Within HSE06 hybrid DFT, Cl_O in monoclinic Bi₁₀Mo₃O₂₄ [C2] (4c position, (x, y, z) = (0.18, 0.14, 0.84)) is found to have a transition level above valence band (+1/0) of 2.48 eV and a transition level below conduction band (+1/0) of 1.34 eV.
Mg on Ga's site in zinc-blende GaP [F-43m] was studied in r²SCAN with HSE06 band edges, where its transition level above valence band (0/-1) equals 0.06 eV and its transition level below conduction band (0/-1) equals 2.21 eV. In the lab, GaP (F-43m) shows a defect level above the valence band of 60 meV (for Mg, acceptor, Ga site, low temperature) and a defect level above the valence band of 0.06 eV (for Mg, acceptor, Ga site).